At the GLLB-SC level, tetragonal HfO2 (-1.6% uniaxial strain along [110]) (remark: doubtful) shows a hole mass (harmonic mean over directions) of 1.391 m_e. At the DFT (r2SCAN) level, TiMnGa4 (space group P4/mmm) shows a states at the Fermi level of 0.13 per eV per atom. According to DFT (r2SCAN), PtTe (space group P4_2/mmc) has a formation energy of -0.31 eV/atom. As measured, Cs3Bi2Br9 (P-3m1) has a band gap of 2.56 eV (undoped). At the r2SCANh level, Cs3Bi2Br9 (space group P-3m1) (on the r2SCAN+rVV10 structure) shows a calculated least direct gap of 3.28 eV. At the DFT (LDA) level, BaSrAlTaO6 (space group F-43m) shows a volume of 11.7 Å³/atom. According to DFT (r2SCAN), FeHf6As2 (space group P-62m) has a sizes of spin moments (with spin-orbit coupling, Fe) of 1.41 μB. According to DFT (r2SCAN), GaAlN2 (space group Pmc21) (at 300 K) has a median free path (heat carriers) of 660 nm, a median speed (heat carriers) of 4.7 km/s and a median lifetime (heat carriers) of 120 ps. According to DFT (r2SCAN), CrCoIr2 (space group Cmcm) has an absorption of a small sphere in water (400 to 700 nm) of 7.3 μm²/μm³ and an absorption of a small sphere in water (700 to 1350 nm) of 2.8 μm²/μm³.